Simulation summary

1. Mn3FeAsP3 [Pm]: r²SCAN elastic constant (C11) 239 GPa, elastic constant (C12) 42.1 GPa, elastic constant (C13) 52.1 GPa, elastic constant (C22) 158 GPa, elastic constant (C23) 29.0 GPa, elastic constant (C33) 214 GPa
2. In2Ga3P3Se3 [Pmm2]: AM05 (remark: doubtful: it includes the strain energy of another functional's geometry) formation energy -0.4 eV per atom
3. Bi4InSe7 [P-3m1]: PBEsol + SOC superconducting gap 4.2 meV, gap spread 47 %, London penetration depth 210 nm, coherence length 2.8 nm, Sommerfeld coefficient with phonon enhancement 86 mJ/(K² mol of formula units), states of both spins at Fermi level 0.73 per eV per atom
4. C8H10F3N3O3 [P-1]: r²SCAN+rVV10 electron density of states mass 6.1 m_e, effective density of conduction states at 300 K 3.8e+20 per cm³, distance to the next conduction band 0.00 eV, hole mass 3.1 m_e, hole density of states mass 4.4 m_e, effective density of valence states at 300 K 2.3e+20 per cm³
5. irarsite (IrAsS) [P213]: PBEsol volume 16 Å³ per atom
6. MgAg4Zn2Ga [P4/mmm], constrained to the MgPd4Zn2Ga lattice: optPBE-vdW density of states within about 0.2 eV of the Fermi level 0.248 states/eV per atom
7. 1:2 ordered perovskite Ba3MgNb2O9(10-12) deposited on rhombohedral MoS2(0001), fit 2: r²SCAN+rVV10 with HSE06 band edges valence offset (film less substrate) -1.50 eV, conduction offset (film less substrate) 1.35 eV
8. fcc Co(100)/orthorhombic Cs2P3(001) interface: r²SCAN+rVV10 (remark: this method failed a lab check: work of separation) work of separation 0.374 J/m²